Calculated properties

Crystal, Symmetry, Case, Theory, Result
Cs4Mg3H10, Cmce, holes, HSE06 + spin-orbit coupling, Seebeck coefficient at 600 K (doping 1e+18 per cm³) 733 μV/K; Seebeck coefficient at 600 K (doping 1e+19 per cm³) 535 μV/K; Seebeck coefficient at 600 K (doping 1e+20 per cm³) 338 μV/K; Seebeck coefficient at 600 K (doping 1e+21 per cm³) 145 μV/K
Cs2TiSeS2, Cmcm, -, r2SCAN+rVV10, energy above hull 0.0 meV/atom; cohesive energy 4.19 eV/atom; density 4.01 g/cm³
Ba3PaTa5O18, P321, -, r²SCAN, volume 16.2 Å³/atom
Sc5Ge3, P63/mcm, "Al_{Ge}, 1 out of 12", HSE, density of states within about 0.4 eV of the Fermi level 0.416 states/eV per atom
D024 TiPt3(0001) surface, -, thickness t = 4.5 Å, MEAM (force field), surface energy 2.20 J/m2
Im-3m K(110) on Pm-3m RuAl(110), -, -, r2SCAN+rVV10, work of separation 1.20 J/m²; shortest distance across 2.98 Å; contact potential -2.37 eV
RbSb2, C2/m, H_{i}, r2SCAN+rVV10 with HSE06 band edges, zero phonon line (electron capture at charge 0) 0.59 eV; relaxation energy (electron capture at charge 0) 0.49 eV
Zn6Sb, P4/mmm, -, r²SCAN, states at the Fermi level per eV per atom of its element (Zn 3d) 0.008; states at the Fermi level per eV per atom of its element (Sb 5s) 0.021; states at the Fermi level per eV per atom of its element (Sb 5p) 0.48
Y2GaSb, Cmcm, -, r2SCAN+rVV10, unscreened plasma energy of free electrons 2.43 eV; least unscreened plasma energy over polarisations 1.31 eV; lowest plasmon 14.26 eV; sunlight absorbed by an opaque piece 57 %; daylight through a 10 nm film 31 %; width of hyperbolic range 0.00 eV
ScPtZn4, Pmma, -, r²SCAN, resistivity times mean free path along worst axis 17.2 ×10⁻¹⁶ Ω m²
NaAlSiTe4, I-4, -, HSE, calculated smallest direct gap 2.722 eV; hole mass (harmonic mean over directions) 0.648 m_e
SrCaCuAs2, Cmc21, -, r²SCAN, permittivity at 633 nm (ε1) 5.0; permittivity at 633 nm (ε2) 2.5
Zn8TeSe7, F-43m, holes, r2SCAN + spin-orbit coupling, highest power factor over relaxation time (300 K) 6.2 ×10¹⁰ W/(m K² s); highest power factor over relaxation time (600 K) 19 ×10¹⁰ W/(m K² s); highest power factor over relaxation time (900 K) 32 ×10¹⁰ W/(m K² s)
Zn2FeWO6, P1, -, r2SCAN+U, bulk modulus 157 GPa
MgHf3N4, Pm-3m, -, r²SCAN, shear modulus 191 GPa; Young's modulus 460 GPa
dolomite-type SrMg(CO3)2, -, -, r²SCAN, elastic constant (C11) 197 GPa; elastic constant (C12) 69.0 GPa; elastic constant (C13) 58.2 GPa; elastic constant (C33) 96.5 GPa; elastic constant (C44) 31.8 GPa; elastic constant (C14) 18.0 GPa